tetragonal Sr₃CaHg₂Ge₂ (P-4m2, no. 115) | MS-B86bl | energy relative to the composition-weighted average of Sr₂HgGe and Ca₂HgGe in their Fm-3m forms 8.161 meV atom⁻¹